DFT results

HfB₂ on top of AlSb (001) by r2SCAN with HSE06 band edges (remark: this method failed a lab check: a barrier's change between two contacts on one III–V crystal; this method failed a lab check: a barrier's change between two nitrides or other such compounds on Si or Ge) => Ec − EF at the interface 0.86 eV, EF − Ev at the interface 0.71 eV
Fm3̄m Ag (111)/C2/m Ca₃V₂O₈ (112̄) interface by r2SCAN+rVV10 with HSE06 band edges (remark: this method failed a lab check: a barrier's change between two metals on one substrate) => Ec − EF at the interface 1.04 eV, EF − Ev at the interface 3.96 eV
I4/mmm WSi2(101) on P21/c TlAsS2(001) by r2SCAN+rVV10 with HSE06 band edges (remark: this method failed a lab check: a barrier's change between two metals on one substrate) => Ec − EF at the interface 0.95 eV, EF − Ev at the interface 1.20 eV
monolayer ZrS2 on HfTe2 by r2SCAN+rVV10 with HSE06 band edges (remark: this method failed a lab check: a barrier's change between two contacts, against spectra) => Ec − EF at the interface 0.266 eV, EF − Ev at the interface 1.72 eV
P6₃/mmc Sr (0001)/I4/mmm Cs₂HgO₂ (001) interface by r2SCAN+rVV10 with HSE06 band edges (remark: this method failed a lab check: a barrier's change between two metals on one substrate) => Ec − EF at the interface 0.0714 eV, EF − Ev at the interface 3.34 eV
P6₃/mmc Ti₃AlC₂ (0001)/F4̄3m InSb (110) interface, lattice match 3 by r2SCAN+rVV10 with HSE06 band edges (remark: this method failed a lab check: a barrier's change between two metals on one substrate) => Ec − EF at the interface -0.353 eV, EF − Ev at the interface 0.442 eV
P2₁3 RhSi (100)/R3m RbIO₃ (112̄0) interface, lattice match 2 by r2SCAN+rVV10 with HSE06 band edges (remark: this method failed a lab check: a barrier's change between two metals on one substrate) => Ec − EF at the interface 1.19 eV, EF − Ev at the interface 2.40 eV
Fm3̄m Ir₂P (110)/P6₃mc AlN (112̄0) interface by r2SCAN+rVV10 with HSE06 band edges (remark: this method failed a lab check: a barrier's change between two metals on one substrate) => Ec − EF at the interface 3.03 eV, EF − Ev at the interface 2.61 eV